First-principles data

r2SCAN predicts that trigonal Mg₂NF in P3̄m1, trigonal has a conventional cell volume of 46.45 Å³, a number of atoms in the cell of 4 and a volume per atom of 11.61 Å³.

PET-MAD-S 1.6 (machine-learned potential) predicts that orthorhombic ordered W₀.₅Mo₀.₅C in Pmm2, orthorhombic has a conventional cell volume of 41.90 Å³, a number of atoms in the cell of 4 and a volume per atom of 10.48 Å³.